Calculated properties

1. AgNa2P [Cmcm]: r2SCAN+rVV10 unit cell volume (16 atoms) 337.4 Å³